YCu2Si2 (space group I4/mmm)
functional: PBEsol
calculated band gap: 0.00 eV

LiTbS2 (space group R-3m)
functional: r²SCAN
energy of formation: -2.12 eV per atom

La2Pt3GaSn4 (space group P-4m2)
functional: r²SCAN
mean Bader basin volume (La): 23.4 Å³
mean Bader basin volume (Pt): 26.5 Å³
mean Bader basin volume (Ga): 19.4 Å³
mean Bader basin volume (Sn): 21.0 Å³

Sr2Ni3Sn2 (space group Pmma)
functional: r²SCAN
nearest neighbours (Ni–Sn): 2.48 Å
nearest neighbours (Sr–Ni): 2.88 Å
nearest neighbours (Sr–Sn): 3.36 Å

Fe5Ni7 (space group C2/m)
functional: r²SCAN
energy of formation: -0.07 eV per atom

Rb3Sr2UO6 (space group C2/m), absolute temperature 600 K
functional: r2SCAN+U
frequency below which heat is carried in 100 nm grains (50%): 66 cm-1
frequency below which heat is carried in 100 nm grains (90%): 395 cm-1

TaNbAl6 (space group Amm2)
functional: PBEsol
volume: 15.6 Å³ per atom

NiAu2Zn (space group Fm-3m)
functional: WC
density of states within about 0.2 eV of the Fermi level: 0.463 states/eV per atom
mean Fermi velocity: 7.583 10⁵ m/s

SrAl2Si2O8 (space group P-3)
functional: PBEsol
lowest optical phonon at the zone centre (negative if imaginary): 104.2 cm⁻¹

monoclinic CoGe(110) on an orthorhombic SrSi6N8(110) substrate
functional: r2SCAN+rVV10
shortest distance across: 1.89 Å

Er2Ni2Sn (space group P4/mbm)
functional: r²SCAN
states at Fermi level with spin-orbit coupling: 0.54 per eV per atom

Bi3Mn2O7 (space group P21)
functional: r2SCAN+U shifted to the HSE06 gap
refractive index at long wavelengths: 2.36
electronic permittivity: 5.57
refractive index at 589 nm: 2.51
birefringence at long wavelengths: 0.103
birefringence at 589 nm: 0.183
onset of direct absorption at 1 per μm: 2.72 eV

Ti2RuNiSb2 (110) surface (space group I-42d), thickness t = 6.3 Å
functional: HSE06
surface ionization energy: 4.36 eV

NiSi3P3 (010) surface (space group P21), outermost layer a half layer of Si, subsurface P
functional: r²SCAN
work function: 5.29 eV

Hf6Zn5In (space group Immm)
functional: r²SCAN
states at the Fermi level: 0.52 per eV per atom

ErFe4Al8 (110) surface (space group I4/mmm), outermost layer a half layer of Fe, subsurface 2 Al
functional: r²SCAN
tensile surface stress averaged over directions: 0.8 N/m

TiTaMo (space group C2/m)
functional: r²SCAN
permittivity at 633 nm (ε1): -0.98
permittivity at 633 nm (ε2): 24

Cu2Hg0.75Co0.25GeS4 (space group I-42m), random mixed crystal
functional: r²SCAN
density: 5.27 g/cm³
volume above Vegard's law: -0.1 %

amorphous WO3, interstitial fluorine (F_i), site-averaged
functional: HSE06
remark: this method missed its lab check; a learned potential made the glass
vertical level above valence band (charge 0 to -1): 2.91 eV
vertical level below conduction band (charge 0 to -1): 0.85 eV

Ba2NiCu (space group R3m)
functional: SevenNet-0 (machine-learned potential)
energy of formation: -0.08 eV per atom

tetragonal Si3Ge(112) [diamond structure (110)] with a tetragonal InGaP2(112) [zincblende (110)] overlayer
functional: r2SCAN+rVV10
remark: not checked against measurements
valence offset (film less substrate): -0.42 eV
conduction offset (film less substrate): 0.50 eV

Au6GaGe2 (space group C2/m)
functional: r²SCAN
quadrupole coupling size (Ge): 5.65 MHz
highest NQR line (Ge): 0.938 MHz

cuprite Cu2O(110) with a rock-salt MgO(100) overlayer, coincidence cell 2
functional: r2SCAN+rVV10 with HSE06 band edges
valence offset (film less substrate): -2.19 eV
conduction offset (film less substrate): 2.55 eV

P-6m2 TaN(10-10) on I-42d AgInS2(110), fit 3
functional: r2SCAN+rVV10
remark: this method failed a lab check: work of separation
work of separation: 0.376 J/m²

Sr2Pt4ZnSb3 (space group P-4m2)
functional: r²SCAN
quadrupole coupling size (Zn): 9.22 MHz
highest NQR line (Zn): 2.77 MHz

Mo5Mn (space group Cmmm)
functional: r²SCAN
absorption of a small sphere in water (400 to 700 nm): 9.8 μm²/μm³
absorption of a small sphere in water (700 to 1350 nm): 3.0 μm²/μm³

Tl contact on CdZnTe2(001)
functional: r2SCAN with HSE06 band edges
remark: this method failed a lab check: a barrier's change between two contacts on one III–V crystal; this method failed a lab check: a barrier's change between two nitrides or other such compounds on Si or Ge
electron barrier: 0.78 eV
hole barrier: 0.70 eV

TiOsFeAl (space group F-43m), +3.6% biaxial strain in the (001) plane, other dimensions held
functional: LDA
density of states within about 0.2 eV of the Fermi level: 0.884 states/eV per atom
mean Fermi velocity: 2.540 10⁵ m/s
spin polarisation near the Fermi level: -51.86 %
largest spin moment on one atom: 0.842 μB
magnetocrystalline anisotropy (positive for an easy axis): -0.130 meV/atom
magnetocrystalline anisotropy per volume (positive for an easy axis): -1.528 MJ/m³

Ba2AgCuSe2F2 (space group P-4m2)
functional: r²SCAN
nearest neighbours (Ba–F): 2.64 Å
nearest neighbours (Ag–Se): 2.66 Å
nearest neighbours (Cu–Se): 2.66 Å

CaB6O10 (space group P21/c)
functional: r²SCAN
elastic constant (C44): 62.7 GPa
elastic constant (C55): 43.1 GPa
elastic constant (C66): 30.3 GPa
elastic constant (C15): 0.8 GPa
elastic constant (C25): 6.1 GPa
elastic constant (C35): 10.0 GPa

In2Sn (space group I4/mmm)
functional: r²SCAN
resistivity times mean free path along worst axis: 8.99 ×10⁻¹⁶ Ω m²

Zn2SnGeAs4 (space group I-4)
functional: r²SCAN
field gradient Vzz (Sn): -0.36 ×10²¹ V/m²
field gradient's asymmetry (Sn): 0.00
field gradient Vzz (Ge): 0.41 ×10²¹ V/m²
field gradient's asymmetry (Ge): 0.00
quadrupole coupling size (Ge): 1.93 MHz
highest NQR line (Ge): 0.322 MHz